When Hf3N4 (cubic (c-Hf3N4), I-43d) is measured, the band gap is 1.8 eV. Calculations on Hf3N4 (trihafnium tetranitride) (R-3m, #166) with DFT-HSE06 yield a theoretical bandgap energy of 2.00 eV.
With DFT-r2SCAN, we obtain for K4H3F (Pm-3m) a nearest-neighbour bond length d(K–F) of 2.77 angstrom and a nearest-neighbour bond length d(K–H) of 2.77 angstrom.
Calculations on In5CoCe (P4/mmm, #123) with DFT-PBEsol yield a polycrystalline shear modulus G of 45.9 GPa, an E_iso of 115 GPa, an isotropic Poisson's ratio of 0.255, a single-crystal elastic constant C11 of 141 GPa, a single-crystal elastic constant C12 of 42.8 GPa and a single-crystal elastic constant C13 of 49.4 GPa.
With DFT-HSE06, we obtain for GaTaBa2As4 (I-4, #82) a formation energy per atom of -0.71 eV atom⁻¹.
Calculations on IrZr (Cmcm, #63) with DFT-r2SCAN yield a Zr root mean square displacement (1D RMSD) at 0 K of 0.035 angstrom and an Ir root mean square displacement (1D RMSD) at 0 K of 0.031 angstrom.
With MACE-MPA-0 (machine-learned potential), we obtain for NbTa5S8 (Pm, #6) (at 1.5 GPa) a V/N of 19.0 Å³ per atom.
With Boltzmann equation in PET-MAD, on a structure that the potential relaxed and DFT didn't, we obtain for SnCdAg2Te4 (I-42m, #121) (temperature: 300) an average κL at room temperature (MLIP, BTE) of 1.16 W m-1 K-1, a maximum directional lattice thermal conductivity κ_lat at room temperature (BTE with MLIP force constants) of 1.21 W m-1 K-1, a lattice contribution to the thermal conductivity at room temperature, minimized over direction (Boltzmann equation, ML interatomic potential) of 1.08 W m-1 K-1, a lattice thermal conductivity anisotropy ratio κ_max/κ_min at room temperature (BTE, machine-learned potential) of 1.12, an average lattice thermal conductivity without isotope scattering at room temperature from the Boltzmann transport equation with a machine-learned interatomic potential of 1.17 W m-1 K-1 and an avg. phonon linewidth/frequency (300 K, BTE, ML potential) of 5.11 %.
Calculations on a substitutional Bi impurity adjacent to a C interstitial in Si (elemental silicon) with DFT-r2SCAN (remark: at or just beyond a band edge in HSE06) yield a charge-state transition level (2+/1+) referenced to the VBM of -0.16 eV.
Calculations on Tl2AuLi3 (P4/mmm, #123) with DFT-r2SCAN yield a vF (rms) of 11.69 10⁵ m/s, a Drude plasma frequency for E ∥ a of 7.67 eV, a Drude plasma frequency for E ∥ b of 7.67 eV and a c-axis plasma frequency of 6.84 eV.
With r²SCAN+rVV10 shifted to the HSE06 gap, we obtain for SrHg2Br6 (C2/m) a theoretical optical absorption onset relative to Eg of 0.17 eV, an energy at which direct absorption first reaches 10 per micrometre of 3.32 eV, a direct optical absorption coefficient α at λ = 589 nm of 0.00 per μm and an ideal solar cell efficiency for a 0.5 μm thick absorber with direct absorption only of 10.5 %.
Calculations on Zn6Ag2Pt (C2/c, #15) with DFT-r2SCAN yield a D(EF) with spin-orbit interaction of 0.24 per eV per atom.
Calculations on PdNi2Li2O6 (C2/m, #12) with r²SCAN+U yield a nearest-neighbour bond length d(Ni–O) of 1.87 angstrom, a nearest-neighbour bond length d(Pd–O) of 2.00 angstrom and a nearest-neighbour bond length d(Li–O) of 2.04 angstrom.